According to DFT (PBE), Sr2HfZrO6 (space group Pmm2) has a unit cell volume (10 atoms) of 144.1 Å³.
According to r2SCAN+U+rVV10, orthorhombic V$_2$O$_3$F (space group Cmcm) has a cell volume of 500.2 Å³, a number of atoms in the cell of 48 and a volume per atom of 10.42 Å³.
According to r2SCAN+rVV10, cubic MoRuSi (space group F$\bar{4}$3m) has a unit cell volume (Z = 4) of 192.6 Å³.
According to PET-OMat-S (machine-learned potential), trigonal GaAlSb$_2$ (space group P3m1) has a volume of the conventional unit cell of 361.8 Å³ and a number of formula units Z of 3.